Si(001) with an Y3Si5 overlayer, with Au segregation by DFT-r2SCAN => interfacial energy σ 0.79 J/m²